Calculated properties

Formula	Space group	Functional	Result
C12H12Cl2CuN4O10	P-1	r²SCAN+rVV10	magnetization M 0.02 Bohr magnetons per atom
Au2RhIn	I-4m2	r2SCAN	In 5p orbital occupancy per atom 2.2; centroid of the occupied In 5p PDOS (EF = 0) -4.22 eV